We ran r2SCAN meta-GGA on a vacant O site (VO) in ZrSiO4 in No. 141 and found that its metastable (+2/+1) CTL above the VBM is 2.68 eV and its metastable (+1/0) CTL above the VBM is 2.23 eV.